Simulation summary

DFT-PBEsol predicts that V₃Cu in Cmmm, #65 has a volume of the conventional unit cell of 100.0 Å³ and a number of formula units Z of 2.

DFT-PBEsol predicts that Ta₄Nb₂Mo in Cmmm, #65 has a volume of the conventional unit cell of 248.0 Å³ and a number of atoms in the cell of 14.

r2SCAN+rVV10 gives Ni3AuC in Pm-3m a volume of the conventional unit cell of 55.02 Å³ and a number of atoms in the cell of 5.

DFT-PBEsol predicts that Ta₇Pt in I4/mmm, #139 has a volume of the conventional unit cell of 274.9 Å³ and a number of formula units Z of 2.